Simulation summary

We ran DFT-PBEsol on wurtzite zinc sulphide and found that its unit cell volume is 77.00 Å³ and its number of formula units Z is 2.

When NaCa3Ta4N8 (space group R-3m, rhombohedral) is calculated with DFT-r2SCAN, the unit cell volume (hexagonal axes, 48 atoms) is 575.3 Å³.

When lithium carbodiimide (space group I4/mmm, tetragonal) is calculated with DFT-r2SCAN, the unit cell volume (10 atoms) is 115.6 Å³ and the volume per atom is 11.56 Å³.

When ScCuO2 (space group Cmcm, orthorhombic) is calculated with DFT-PBEsol, the unit cell volume is 200.2 Å³ and the number of atoms in the cell is 16.